Simulation summary

Task: estimate the DFT-r2SCAN result for NiYb [Pnma].
Answer: V_zz at the Ni nucleus 2.22 ×10²¹ V/m², EFG asymmetry parameter η at the Ni site 0.10, size of the Ni NMR quadrupolar coupling C_Q 8.69 MHz and highest nuclear quadrupole resonance frequency of nickel 4.35 MHz